Simulation summary

lithium nickel oxide Li2NiO3 [C2/m, no. 12] | r²SCAN+U | ratio of bulk modulus to shear modulus 1.45 | longitudinal elastic wave velocity (vl) 7.77 km/s | speed of sound (transverse waves) 4.66 km/s | average sound velocity 5.15 km/s | ΘD 771 K | κL,min 2.4 W m⁻¹ K⁻¹
CaRu2O6 [Pnma], 99Ru Mössbauer spectrum | r²SCAN | Ru Mössbauer shift δ (w.r.t. Ru metal) 0.05 mm/s | electric quadrupole interaction parameter eQV_zz for ruthenium -0.13 mm/s | electric field gradient (EFG) Vzz at ruthenium nuclei -1.73 ×10²¹ V/m² | Ru-site field-gradient asymmetry parameter 0.33